{"compound": "diamond cubic Si", "method": "r2SCAN+SOC", "cell volume (8 atoms) [Å³]": 161.4}
{"compound": "RbCd₄P₂Bi", "space_group": "R3̄m, No. 166", "method": "r²SCAN", "cell volume (hexagonal axes, Z = 3) [Å³]": 677.7}
{"compound": "Ba₄TiSnO₈", "space_group": "C2/m, No. 12", "method": "WC", "cell volume [Å³]": 440.8, "number of formula units Z": 2}
{"compound": "ScZrInB3", "space_group": "P-3m1", "method": "r²SCAN", "cell volume [Å³]": 160.3, "number of formula units Z": 2}
{"compound": "Al2Y", "space_group": "I4/mmm", "method": "r²SCAN", "cell volume (Z = 2) [Å³]": 125.7}
{"compound": "CoNiCu", "space_group": "P3m1, No. 156", "method": "r²SCAN", "cell volume (3 atoms) [Å³]": 32.88}
{"compound": "NbSnS₂Se₂", "space_group": "C2/m, No. 12", "method": "rVV10", "cell volume (Z = 2) [Å³]": 291.9}
{"compound": "InGaPSb", "space_group": "P222₁, No. 17", "method": "MACE-MPA-0 (machine-learned potential)", "cell volume [Å³]": 224.3, "number of atoms in the cell": 8}
{"compound": "B2 RhIn", "method": "MACE-MPA-0 (machine-learned potential)", "cell volume (Z = 1) [Å³]": 33.95}
{"compound": "KCa2InCl6", "space_group": "R3", "method": "r²SCAN", "cell volume (hexagonal axes) [Å³]": 892.8, "number of atoms in the cell": 30}
{"compound": "AgCu2GaTe4", "space_group": "Fmm2", "method": "r²SCAN", "cell volume (Z = 4) [Å³]": 881.0}
{"compound": "Sc8SeS5", "space_group": "Immm", "method": "GGA-PBEsol", "cell volume [Å³]": 529.2, "number of formula units Z": 2}
{"compound": "NaCl-type MgSe", "method": "r²SCAN", "cell volume (Z = 4) [Å³]": 163.1}
{"compound": "Pd₅Au", "space_group": "Cmmm, No. 65", "method": "r²SCAN", "cell volume (Z = 2) [Å³]": 184.1}
{"compound": "CeMnO3", "space_group": "Pnma", "method": "r2SCAN+U", "cell volume [Å³]": 246.4, "number of atoms in the cell": 20, "volume per atom [Å³]": 12.32}
{"compound": "Pt₂CuAl₄", "space_group": "C2/m, No. 12", "method": "GGA-PBEsol", "cell volume (14 atoms) [Å³]": 201.1, "volume per atom [Å³]": 14.36}
{"compound": "CoZn", "space_group": "Pmma, No. 51", "method": "r²SCAN", "cell volume [Å³]": 48.04, "number of atoms in the cell": 4, "volume per atom [Å³]": 12.01}
{"compound": "Ti11CrGa6", "space_group": "P-31m", "method": "r²SCAN", "cell volume (Z = 1) [Å³]": 284.2}
{"compound": "Sc5As3P", "space_group": "P63/mcm", "method": "r²SCAN", "cell volume (18 atoms) [Å³]": 341.5}
{"compound": "Li₃MnOF₃", "space_group": "P4/nmm, No. 129", "method": "r²SCAN", "cell volume [Å³]": 144.6, "number of formula units Z": 2}
{"compound": "RhSi₂", "space_group": "I4/mcm, No. 140", "method": "SevenNet-l3i5 (machine-learned potential)", "cell volume [Å³]": 170.1, "number of formula units Z": 4, "volume per atom [Å³]": 14.18}
{"compound": "FrRbK₂Br₂Cl₂", "space_group": "P2/m, No. 10", "method": "PET-MAD-S 1.6 (machine-learned potential)", "cell volume [Å³]": 310.8, "number of atoms in the cell": 8}
{"compound": "Hf₄ZrN₅", "space_group": "R3̄m, No. 166", "method": "PET-MAD-S 1.6 (machine-learned potential)", "cell volume (hexagonal axes) [Å³]": 352.2, "number of formula units Z": 3}
{"compound": "Ga₂Al₄P₃As₃", "space_group": "P3m1, No. 156", "method": "PET-MAD-S 1.6 (machine-learned potential)", "cell volume [Å³]": 260.0, "number of formula units Z": 1, "volume per atom [Å³]": 21.66}
{"compound": "Sc₅CoNi₂In₂", "space_group": "P4/mbm, No. 127", "method": "r²SCAN", "cell volume [Å³]": 373.8, "number of formula units Z": 2}
{"compound": "Y₂CuZnAs₂O₂", "space_group": "P4̄m2, No. 115", "method": "r2SCAN+D3(BJ)", "cell volume (Z = 1) [Å³]": 131.8, "volume per atom [Å³]": 16.47}
{"compound": "Y₆B", "space_group": "Cmcm, No. 63", "method": "r²SCAN", "cell volume (28 atoms) [Å³]": 804.2}
{"compound": "TiGa₃N₄", "space_group": "Pm3̄m, No. 221", "method": "SevenNet-l3i5 (machine-learned potential)", "cell volume [Å³]": 78.82, "number of atoms in the cell": 8}
{"compound": "Hf₂SSe₃", "space_group": "C2/m, No. 12", "method": "PET-MAD-S 1.6+D3(BJ) (machine-learned potential)", "cell volume [Å³]": 591.6, "number of formula units Z": 4, "volume per atom [Å³]": 24.65}
{"compound": "In3Na5O4", "space_group": "Pmm2", "method": "SevenNet-l3i5 (machine-learned potential)", "cell volume (Z = 1) [Å³]": 222.7, "volume per atom [Å³]": 18.56}
{"compound": "Ba₂AlNbO₆", "space_group": "Fm3̄m, No. 225", "method": "SCAN+rVV10", "cell volume [Å³]": 502.2, "number of formula units Z": 4, "volume per atom [Å³]": 12.55}
{"compound": "Sr₂Pt₄GeSb₃", "space_group": "P4̄m2, No. 115", "method": "r²SCAN", "cell volume [Å³]": 224.6, "number of atoms in the cell": 10}